## non-crystalline Ta-Hf-Y-O (cation ratio Ta:Hf:Y = 44:32:24)
r2SCAN+rVV10 results
remark: a learned potential made the glass; this method failed its lab check; its conductivities tend to be low
Allen-Feldman thermal conductivity (100 K): 0.410 W/(m K)
Allen-Feldman thermal conductivity (150 K): 0.557 W/(m K)
Allen-Feldman thermal conductivity (200 K): 0.665 W/(m K)
Allen-Feldman thermal conductivity (250 K): 0.744 W/(m K)
Allen-Feldman thermal conductivity (400 K): 0.873 W/(m K)
Allen-Feldman thermal conductivity (500 K): 0.913 W/(m K)

## CaRuO3 (R-3)
r²SCAN results
quadrupole coupling size (Ru): 194 MHz
highest NQR line (Ru): 58.2 MHz
field gradient Vzz (O): -5.20 ×10²¹ V/m²
field gradient's asymmetry (O): 0.82
quadrupole coupling size (O): 3.22 MHz
highest NQR line (O): 0.877 MHz

## Au2 Ir1 Mg5 (Pbam, no. 55)
r²SCAN results
interband ε2 (3 eV): 9.6
interband ε2 (5 eV): 3.5

## BaMgBe2F8 (C2/m)
HSE results
computed band gap: 9.2 eV

## Mn2CoInN (P4/mmm)
r²SCAN results
nearest neighbours (Mn–N): 1.99 Å
nearest neighbours (Co–N): 2.01 Å
nearest neighbours (Co–In): 2.82 Å

## Tc2 Zn1 Zr3 (P4/mmm, no. 123)
r²SCAN results
density: 8.21 g/cm³
energy above competing phases: 1 meV/atom
cohesive energy: 5.59 eV/atom
states at Fermi level: 0.73 per eV per atom

## Fe1 La1 O6 Sr1 Ti1 (F-43m, no. 216)
r2SCAN+U results
electrons per atom (filled shells, Ti 3d): 1.9
band centre from the valence band top (filled shells, Ti 3d): -3.51 eV
electrons per atom (filled shells, O 2p): 5.1
band centre from the valence band top (filled shells, O 2p): -2.45 eV

## Ba1 Gd2 O5 Pd1 (P4/mbm, no. 127)
r2SCAN and HSE06 results
highest polar longitudinal frequency: 707 cm-1

## Sb4 Ta1 (C2/c, no. 15)
PET-OMat-S (machine-learned potential) results
shear modulus (Hill average): 23.68 GPa
Young's modulus (Hill average): 62.13 GPa
Poisson's ratio (Hill average): 0.312
longitudinal speed of sound in a polycrystal: 3.357 km/s
transverse speed of sound in a polycrystal: 1.756 km/s
elastic Debye temperature: 190.6 K

## WCoNi4 (C2/m)
r²SCAN results
remark: metallic, and in good metals electrons carry most of the heat
bulk over shear modulus: 2.38
longitudinal sound speed: 5.75 km/s
transverse sound speed: 2.99 km/s
mean sound speed: 3.34 km/s
Debye temperature: 443 K
minimum lattice thermal conductivity: 1.3 W/(m K)

## MnWO4 (P2/c)
HSEsol results
computed band gap: 3.3 eV

## Ag1 Pd1 Y1 (I4mm, no. 107)
r²SCAN results
mean Bader basin volume (Y): 14.9 Å³
mean Bader basin volume (Pd): 23.3 Å³
mean Bader basin volume (Ag): 22.2 Å³